Simulation summary

Mg₅CdS₆ (C2/m) by Boltzmann equation in r2SCAN => maximum-to-minimum directional phonon thermal conductivity ratio at 300 K from the r²SCAN functional 1.16, minimum over directions of the r2SCAN lattice thermal conductivity (LTC) at 300 K 4.18 W/(m K), mean fractional phonon linewidth ⟨Γ/ω⟩ at T = 300 K from r²SCAN 2.4 %, lattice thermal conductivity (κ_xx + κ_yy + κ_zz)/3 at 300 K (r2SCAN, BTE) 4.45 W/(m K)
GaAl₂P₃ (Cc) by Boltzmann equation in r2SCAN => maximum-to-minimum directional phonon thermal conductivity ratio at 300 K from the r²SCAN functional 1.13, minimum over directions of the r2SCAN lattice thermal conductivity (LTC) at 300 K 35.44 W/(m K), mean fractional phonon linewidth ⟨Γ/ω⟩ at T = 300 K from r²SCAN 0.4 %, lattice thermal conductivity (κ_xx + κ_yy + κ_zz)/3 at 300 K (r2SCAN, BTE) 37.91 W/(m K)